Simulation summary

Formula	Functional	Remark	Phonon contribution to the thermal conductivity at 300 K [W/m·K]
amorphous Fe<sub>0.49</sub>Co<sub>0.2</sub>Al<sub>0.16</sub>B<sub>0.15</sub>	r2SCAN	a learned potential made the glass; this method failed its lab check	0.84
amorphous Co<sub>0.89</sub>B<sub>0.05</sub>P<sub>0.06</sub>	r2SCAN	a learned potential made the glass; some cells are partly ordered; this method failed its lab check	1
amorphous Fe<sub>0.71</sub>W<sub>0.15</sub>B<sub>0.14</sub>	r2SCAN	a learned potential made the glass; this method failed its lab check	0.65
amorphous Fe<sub>0.48</sub>Co<sub>0.17</sub>B<sub>0.14</sub>P<sub>0.21</sub>	r2SCAN	a learned potential made the glass; this method failed its lab check	0.81